Simulation summary

Q: What does r²SCAN+U give for BaFeF$_{6}$ (space group I4/mmm)?
A: The Curie Weiss temperature is 13 K.

Task: estimate the GGA-PBEsol result for Sr2CuGa3 (space group P-6m2).
Answer: formation energy -0.38 eV per atom

Q: What does r²SCAN give for PuAgSn (space group P63/mmc)?
A: The resistivity times mean free path along worst axis is 34.1 ×10⁻¹⁶ Ω m² and the spin polarisation of current is -60 %.

Q: What does HSE06 give for BaAgTaS$_{4}$ (space group P2$_{1}$/m)?
A: The calculated band gap is 2.95 eV.

Q: What does r²SCAN+U give for Fe$_{5}$Cr(PO$_{4}$)$_{6}$ (space group R3)?
A: The distance to the next valence band of its spin is 0.00 eV and the distance to the valence top of the other spin is 0.59 eV.

Q: What does HSE06 + spin-orbit coupling give for Ba$_{2}$Zn$_{3}$As$_{2}$O$_{2}$ (space group I4/mmm)?
A: The undoped conductivity over relaxation time (600 K) is 0.00039 ×10¹⁸ per Ω m s and the undoped conductivity over relaxation time (900 K) is 0.017 ×10¹⁸ per Ω m s.

Q: What does r²SCAN+rVV10 give for Ba$_{2}$MgAsP (space group Cmc2$_{1}$)?
A: The rms displacement along one axis at 298 K (Ba) is 0.106 Å, the rms displacement along one axis at 298 K (Mg) is 0.109 Å, the rms displacement along one axis at 298 K (As) is 0.098 Å and the rms displacement along one axis at 298 K (P) is 0.103 Å.

Task: estimate the SevenNet-l3i5 (machine-learned potential) result for CaGa$_{2}$SiN$_{4}$ (space group I-42m).
Answer: lowest optical phonon at the zone centre (negative if imaginary) 184.3 cm⁻¹

Task: estimate the HSE06 result for NiS$_{3}$O$_{9}$ (space group Cc).
Answer: sizes of the largest moments within atomic spheres (Ni) 1.75 μB

Q: What does r²SCAN give for Rb$_{2}$Bi$_{2}$Si$_{3}$O$_{12}$ (space group P2$_{1}$3)?
A: The volume is 14.4 Å³ per atom.

Q: What does r²SCAN give for Mn$_{2}$CuSn$_{2}$ (space group Pmma)?
A: The nearest neighbours (Mn–Sn) is 2.62 Å and the nearest neighbours (Cu–Cu) is 2.70 Å.

Q: What does r²SCAN give for VPd$_{3}$Pt (space group Cmcm)?
A: The states at the Fermi level per eV per atom of its element (V 3d) is 1.48, the states at the Fermi level per eV per atom of its element (Pd 4d) is 0.60 and the states at the Fermi level per eV per atom of its element (Pt 5d) is 0.65.

Task: estimate the GGA-PBEsol result for Cm$_{3}$CdO$_{4}$ (space group R-3m) (remark: doubtful).
Answer: density of states within about 0.4 eV of the Fermi level 0.567 states/eV per atom

Task: estimate the r²SCAN+rVV10 result for P-6m2 NbN(10-10) on Ia-3 In2O3(110) (remark: this method failed a lab check: work of separation).
Answer: work of separation 1.28 J/m²

Task: estimate the r²SCAN result for LaGa$_{4}$ (space group Imma).
Answer: volume 20.6 Å³ per atom

Task: estimate the r²SCAN result for LiRh$_{3}$Cd$_{4}$ (space group I4/mmm).
Answer: field gradient Vzz (Li) 0.00 ×10²¹ V/m², field gradient Vzz (Cd) -5.02 ×10²¹ V/m² and field gradient's asymmetry (Cd) 0.87